## Ni₂ZnGa₂ in P-3m1
r2SCAN results
optical absorption per unit volume of a small spherical particle in water between 400 and 700 nm: 17 μm²/μm³
optical absorption per unit volume of a small spherical particle in water between 700 and 1350 nm: 7.5 μm²/μm³

## BaZnAl2 in R-3m
r2SCAN results
formation enthalpy: -0.20 eV/atom